La2Cu2As3O [#11] by DFT-r2SCAN => principal EFG component V_zz at the O site 1.01 ×10²¹ V/m², O quadrupolar asymmetry parameter η_Q 0.07, O quadrupolar coupling constant C_Q (absolute value) 0.626 MHz, highest O NQR frequency 0.188 MHz
IrGe2 [#12], neutral Ir antisite on the Ge site (Ir_Ge) (5-fold site), calculated in a cell of 36 atoms by DFT-PBEsol => density of electronic states g(E) within roughly 0.4 eV on either side of the Fermi level 0.424 states/eV per atom
scheelite-type hafnium germanate by optB86b-vdW => formation energy per atom -2.77 eV per atom
C10H26Co3N4O20P4 [#2] by r2SCAN+U+rVV10 => number of electrons in occupied 2p states per C atom 2.8, occupied C 2p band center relative to the valence band maximum -5.48 eV, number of electrons in occupied 3p states per P atom 1.3, occupied P 3p band center relative to the valence band maximum -5.93 eV, number of electrons in occupied 2p states per O atom 5.0, occupied O 2p band center relative to the valence band maximum -4.12 eV
InGa3Al2As6 [Pmm2] by DFT-PBEsol => formation energy per atom -0.32 eV per atom
Nb12VAl3 [#47] by DFT-r2SCAN => average volume per atom 17.4 Å3/atom
Ba2PtZn [#38] by DFT-r2SCAN => density of states at the Fermi level 0.67 per eV per atom
Zr2Nb2Rh [I4/mmm] by DFT-r2SCAN => density of states at the Fermi level 0.97 per eV per atom
C14H10N2O4W [#15] by r2SCAN+rVV10 => average volume per atom 10.9 Å3/atom
Y2Cu3Ga4Al [P-4m2], (100) surface, ending in YCuGa2Al over YCu2Ga2 by DFT-r2SCAN => work function φ 4.32 eV
Gd3S2F4 [#139] by PBEsol+SOC (remark: doubtful: the average over energy may be far from the value at the Fermi level itself, and can even change the other way) => density of electronic states g(E) within roughly 0.2 eV on either side of the Fermi level 1.991 states/eV per atom
CaFe4Sb12 [#204] by vdW-DF3-opt2 => average volume per atom 22.5 Å3/atom